Formula	Space group	Case	Functional	Remark	Result
amorphous AlHfO (atomic ratio Al:Hf:O = 25:12.5:62.5)	-	P substitutional on Al, mean over sites	DFT-r2SCAN	the same calculation in HSE06 failed its lab check; a learned potential made the glass	trap level Et − Ev (1+/2+) 3.56 eV; trap level Et − Ev (0/1+) 1.77 eV; acceptor ionization energy (1-/0) 4.16 eV; trap level Et − Ev (0/2+) 2.66 eV
α-BeI2	Ibam	Te on I's site	DD-RSH-CAM	-	trap level Et − Ev (0/1+) 1.44 eV; donor ionization energy (0/1+) 4.44 eV; acceptor ionization energy (1-/0) 2.87 eV; trap depth Ec − Et (1-/0) 3.02 eV
BaSiO3	R-3m	Si vacancy, site 6c at 0 0 0.38	DFT-HSE06	further charges may be stable	trap level Et − Ev (0/2+) 0.32 eV; trap depth Ec − Et (0/2+) 4.99 eV; trap depth Ec − Et (2-/0) 4.47 eV
Ba3AlF9	Pnma	interstitial Ba	DFT-HSE06	further charges may be stable	trap level Et − Ev (1+/2+) 7.43 eV; trap depth Ec − Et (1+/2+) 1.51 eV
AgCd2GaS4	No. 31	Si substitutional on Ga	DFT-HSE06	further charges may be stable	trap level Et − Ev (0/1+) 2.19 eV; donor ionization energy (0/1+) 0.03 eV
CdP2	Pna21	P vacancy, site 4a at 0.01 0.73 0.15	DD-RSH-CAM	-	trap level Et − Ev (0/1+) 1.12 eV; donor ionization energy (0/1+) 1.04 eV; acceptor ionization energy (1-/0) 1.17 eV; trap depth Ec − Et (1-/0) 1.00 eV; trap level Et − Ev (2-/1-) 2.06 eV; trap depth Ec − Et (2-/1-) 0.11 eV
KScO2	R-3m	F on O's site	r2SCAN with HSE06 band edges	further charges may be stable	trap level Et − Ev (0/1+) 4.95 eV; donor ionization energy (0/1+) 0.41 eV
calcium ferrite-type MgAl2O4	Pnma	interstitial Mg	r2SCAN with HSE06 band edges	further charges may be stable	trap level Et − Ev (1+/2+) 6.00 eV; trap depth Ec − Et (1+/2+) 1.14 eV
Ca2TiSnSi2O10	No. 2	P substitutional on Si	DFT-HSE06	further charges may be stable	trap level Et − Ev (0/1+) 4.05 eV; donor ionization energy (0/1+) 0.99 eV
hafnon (HfSiO4)	-	Si–Si defect pair (Si_Hf–Si_Hf)	DFT-r2SCAN	some electrons of Si_Hf–Si_Hf(-4) may be the host's own; Si_Hf–Si_Hf(-4) may not be converged	trap level Et − Ev (4-/2-) 5.91 eV
amorphous AsSe (atomic ratio As:Se = 40:60)	-	electrons trapped by the film itself, mean over sites	DFT-HSE06	this method missed its lab check; a learned potential made the glass	acceptor ionization energy (1-/0) 1.41 eV; trap depth Ec − Et (1-/0) 0.50 eV; trap level Et − Ev (2-/1-) 0.98 eV; trap depth Ec − Et (2-/1-) 0.92 eV; trap level Et − Ev (2-/0) 1.19 eV; trap depth Ec − Et (2-/0) 0.71 eV
monoclinic HfO2	No. 14	Lu–Mg defect pair (Lu_Hf–Mg_Hf)	PBE0	the host may rearrange around Lu_Hf–Mg_Hf(-1)	trap level Et − Ev (3-/1-) 2.01 eV
Na5Hf2F13	C2/m	Ta on Hf's site	DFT-HSE06	-	trap level Et − Ev (0/1+) 6.26 eV; donor ionization energy (0/1+) 2.76 eV; acceptor ionization energy (1-/0) 8.03 eV; trap depth Ec − Et (1-/0) 0.99 eV
brookite (TiO2)	-	N substitutional on O, site 8c at 0.18 0.51 0.35	r2SCAN with HSE06 band edges	further charges may be stable	trap level Et − Ev (1-/3+) 1.71 eV; trap depth Ec − Et (1-/3+) 2.16 eV
alpha-Si3N4	No. 159	S substitutional on N, site 6c at 0.0 0.69 0.04	r2SCAN with HSE06 band edges	-	trap level Et − Ev (2-/1-) 4.83 eV; trap depth Ec − Et (2-/1-) 1.30 eV; trap level Et − Ev (3-/2-) 5.21 eV; trap depth Ec − Et (3-/2-) 0.92 eV
BaLa2O4	No. 62	O vacancy, site 4c at 0.49 0.25 0.28	DFT-HSE06	further charges may be stable	trap level Et − Ev (1+/2+) 3.08 eV; trap depth Ec − Et (1+/2+) 1.47 eV; trap level Et − Ev (0/1+) 4.28 eV; donor ionization energy (0/1+) 0.27 eV
Zn3(AsO4)2	No. 14	Li substitutional on Zn, site 4e at 0.02 0.14 0.61	r2SCAN with HSE06 band edges	further charges may be stable	acceptor ionization energy (1-/0) 1.02 eV; trap depth Ec − Et (1-/0) 3.36 eV
L-SbOF	-	O vacancy	r2SCAN+rVV10 with HSE06 band edges	further charges may be stable	trap level Et − Ev (0/2+) 2.31 eV; trap depth Ec − Et (0/2+) 1.88 eV
Lu2Ti4O11	No. 15	Al substitutional on Ti, site 8f at 0.03 0.48 0.4	r2SCAN with HSE06 band edges	further charges may be stable	trap level Et − Ev (0/2+) 0.76 eV; trap depth Ec − Et (0/2+) 4.05 eV; acceptor ionization energy (1-/0) 1.13 eV; trap depth Ec − Et (1-/0) 3.67 eV
BaGeTeO6	No. 188	N substitutional on O	DD-RSH-CAM	-	trap level Et − Ev (0/1+) 2.83 eV; donor ionization energy (0/1+) 4.14 eV; acceptor ionization energy (1-/0) 4.50 eV; trap depth Ec − Et (1-/0) 2.48 eV
monoclinic ZrO2	P21/c	Sr on Zr's site next to Ti on Zr's site	DFT-r2SCAN	the host may rearrange around Sr_Zr–Ti_Zr(0)	trap level Et − Ev (2-/0) 0.66 eV
AuAsO4	No. 15	Cl substitutional on O, site 8f at 0.02 0.23 0.07	DFT-HSE06	-	trap level Et − Ev (0/1+) 2.17 eV; donor ionization energy (0/1+) 1.55 eV
BaAl4O7	No. 62	K substitutional on Ba	DD-RSH-CAM	further charges may be stable	acceptor ionization energy (1-/0) 2.46 eV; trap depth Ec − Et (1-/0) 5.90 eV
perovskite YGaO3	-	Cl substitutional on O, site 8d at 0.2 0.55 0.7	DFT-HSE06	further charges may be stable	trap level Et − Ev (0/1+) 5.80 eV; donor ionization energy (0/1+) 0.02 eV
β-Ca2SiO4	-	Li substitutional on Ca, site 4e at 0.3 0.66 0.57	DD-RSH-CAM	further charges may be stable	acceptor ionization energy (1-/0) 2.05 eV; trap depth Ec − Et (1-/0) 6.51 eV
Ag10Si3S11	No. 2	Sr substitutional on Ag, site 2i at 0.39 0.97 0.3	r2SCAN with HSE06 band edges	further charges may be stable	trap level Et − Ev (0/1+) 1.99 eV; donor ionization energy (0/1+) 0.02 eV
ordered Mg0.5Cd0.5Se	No. 160	Al substitutional on Mg	r2SCAN+rVV10 with HSE06 band edges	-	trap level Et − Ev (0/1+) 2.27 eV; donor ionization energy (0/1+) 0.04 eV
MgTa2Ir3Sb3	No. 9	N substitutional on Sb, site 4a at 0.27 0.42 0.75	DFT-HSE06	-	trap level Et − Ev (3-/2-) 0.74 eV; trap depth Ec − Et (3-/2-) 0.79 eV; trap level Et − Ev (4-/3-) 1.04 eV; trap depth Ec − Et (4-/3-) 0.49 eV
ordered Hg0.25Zn0.75Se	No. 31	F substitutional on Se, site 4b at 0.24 0.66 0.36	r2SCAN+rVV10 with HSE06 band edges	-	trap level Et − Ev (1-/1+) 1.11 eV; trap depth Ec − Et (1-/1+) 0.58 eV
GeSb4S7	No. 11	Te substitutional on Sb, site 2e at 0.42 0.25 0.88	r2SCAN+rVV10 with HSE06 band edges	-	trap level Et − Ev (1-/1+) 1.21 eV; trap depth Ec − Et (1-/1+) 0.42 eV
ordered Ga0.5Al0.5N	No. 26	Al self-interstitial	r2SCAN with HSE06 band edges	further charges may be stable	trap level Et − Ev (0/1+) 4.20 eV; donor ionization energy (0/1+) 0.17 eV
Tl2GeSe3	No. 2	Se-on-Ge antisite	r2SCAN+rVV10 with HSE06 band edges	-	trap level Et − Ev (0/2+) 0.33 eV; trap depth Ec − Et (0/2+) 1.27 eV; trap level Et − Ev (2-/1-) 0.86 eV; trap depth Ec − Et (2-/1-) 0.73 eV